Computed values

Within DFT-LDA, Sr$_3$CaPt$_2$Pd intermetallic in R3m (remark: doubtful: it includes the strain energy of another functional's geometry) is found to have an excess enthalpy over a mechanical mixture of R$\bar{3}$m Ca$_4$Pt$_2$Pd and R$\bar{3}$m Sr$_4$Pt$_2$Pd of 20.31 meV/atom.